Compound & Space group & Functional & Remark & HSE06-calculated average altermagnetic (AM) splitting of opposite-spin bands [eV] \\
\hline
CsCoVF$_6$ & #74 & a test of r²SCAN+U's magnetic order (no splitting calculated) & - & 0.000 \\
NaMnF4 & P21/c & a test of r²SCAN+U's magnetic order (no splitting calculated) & - & 0.000 \\
CuMnF$_6$ & #13 & a study of an altermagnet's splitting in HSE06 (with r²SCAN's k-mesh correction) & from a coarse k-mesh & 0.007 \\
NbI$_4$ & #36 & a test of r²SCAN+rVV10's magnetic order (no splitting calculated) & - & 0.000 \\
Co$_2$CrCl$_6$ & #58 & a study of an altermagnet's splitting in HSE06 (with r²SCAN+U+rVV10's k-mesh correction) & from a coarse k-mesh & 0.138 \\
MgFeOF3 & Cc & a study of an altermagnet's splitting in HSE06 (with r²SCAN+U's k-mesh correction) & from a coarse k-mesh & 0.082 \\
Co$_2$IBr$_3$ & #17 & a study of an altermagnet's splitting in HSE06 (with r²SCAN's k-mesh correction) & from a coarse k-mesh & 0.036 \\
CsAg$_2$F$_5$ & #109 & a study of an altermagnet's splitting in HSE06 (with r²SCAN+rVV10's k-mesh correction) & - & 0.033 \\